Simulation summary

According to r2SCAN meta-GGA, La6O5S8Ti2 (No. 11) has an effective electron mass in the b direction of 1.3 m_0 and an electron effective mass along a of 7.0 m_0.
According to r2SCAN with HSE06 band edges, V_O in Ca3MgO4 (No. 65) (4h site at (0.26, 0, 0.5), under the most favorable growth conditions for the defect) (remark: further charges may be stable) has a charge-state +2 formation energy (EF at the VB maximum) of -5.30 eV, a charge-state +1 formation energy (EF at the VB maximum) of -2.80 eV and a charge-state 0 formation energy (EF at the VB maximum) of 1.07 eV.
According to r2SCAN+rVV10, C3H7N3O3S (No. 14) has a ΔE_hull of 194 meV/atom, a cohesive energy of the solid of 4.30 eV per atom and a ρ of 1.71 g cm⁻³.
At the r2SCAN meta-GGA level, MoNbZn4 (No. 216) shows a reflectivity at 450 nm of 58 %, a reflectivity at 550 nm of 55 %, a reflectivity at 633 nm of 54 % and a reflectivity at 650 nm of 53 %.